According to r2SCAN+rVV10, Pd2Sn2SeS5 (space group Cm, no. 8) has a cell volume per atom of 23.9 Å^3/atom.
According to PBE0, Y on Hf's site next to Y on Hf's site in HfO2 (space group Pca21) has a (−2/0) thermodynamic transition level above the valence band edge of 1.19 eV.
According to r2SCAN shifted to the HSE06 gap, RbHg(HF2)F4 (space group P-1, no. 2) has a long-wavelength index of refraction of 1.69, a high-frequency dielectric constant of 2.85, a real part of the complex refractive index at 589 nm of 1.77, a long-wavelength Δn of 0.414, a 589 nm birefringence of 0.526 and a direct absorption onset at α = 1 μm⁻¹ of 2.90 eV.
According to HISS, the (10-11) facet of AlB2-type TaB2 (16.6 Å thick layer) has an average DOS within approximately ±0.2 eV of the Fermi level of 0.215 states/eV per atom.
According to PET-OMAD-S (machine-learned potential), Ti4GaC3 (space group P63/mmc) (+2% biaxial strain in the (0001) plane, other dimensions held) has a ΔE vs. the undeformed cell of 12.41 meV per atom and an average in-plane stress (tensile positive) of 8.169 GPa.
According to HSE06, Mg14HgZnO16 (space group P4/mmm, no. 123) has a calculated band gap with SOC of 2.97 eV, a volumetric mass density of 4.60 g/cm3 and a formation energy ΔE_cp relative to the most competing phases of 72 meV per atom.
According to r2SCAN+U, FePaTcO6 (space group P-31c, no. 163) has an effective valence band density of states (300 K) of 4.2e+20 per cm³, a spacing between the uppermost valence band and the next one of like spin of 0.00 eV and an energy spacing ΔE between the α- and β-spin valence-band tops of 1.13 eV.
At the r²SCAN level, 3R-CuAlO2 shows a constant-volume temperature coefficient of the bandgap at room temperature of -0.34 meV/K, an electron-phonon zero-point renormalization of the band gap (fixed lattice) of -276 meV and a constant-volume vibrational band-gap renormalisation at room temperature of -340 meV.
According to r²SCAN, CeCmO4 (space group R-3m, no. 166) has a rigidity modulus of 37 GPa and a Young modulus of 104 GPa.
According to r2SCAN+rVV10, Rb2TlAlAs2 (space group Ibam) has an arsenic 4s occupation number per atom of 1.6, a normalized first moment of the occupied As 4s projected density of states about the VBM of -10.10 eV, an arsenic 4p occupation number per atom of 4.1 and a normalized first moment of the occupied As 4p projected density of states about the VBM of -2.09 eV.
At the MACE-MPA-0 (machine-learned potential) level, Se substituting for C (site 5 of 5) in SiC (space group P3m1, no. 156) (1 out of 20) shows a substitution energy E_sub of 2.88 eV.
According to HSE06, AgGeTaO5 (space group C2/c, no. 15) has a calculated band gap of 3.96 eV.